How well do first-principles methods describe LiHF2 (R-3m)?

### Lattice constant a
| source | value | notes |
|---|---|---|
| DFT-r2SCAN | 2.94 Å | calculated |
| DFT-PBEsol | 2.976 Å | calculated |
| DFT-PBE | 3.042 Å | calculated |
| DFT-HSE06 | 2.988 Å | calculated |
| experiment | 3.003 Å | CsCl2I type |

### Heat capacity at 300 K
| source | value | notes |
|---|---|---|
| DFT-PBEsol | 67.28 J/(K mol LiHF2) | calculated |
| PET-OMAD-S (machine-learned potential) | 68.12 J/(K mol LiHF2) | calculated |
| experiment | 16.77 cal/(mol K) | heat capacity, 298 K |

### Entropy at 300 K
| source | value | notes |
|---|---|---|
| PET-OMAD-S (machine-learned potential) | 67.68 J/(K mol LiHF2) | calculated |
| DFT-PBEsol | 66.2 J/(K mol LiHF2) | calculated |
| experiment | 71 J/(mol K) | standard entropy |
| experiment | 17 cal/(mol K) | standard entropy, 298 K |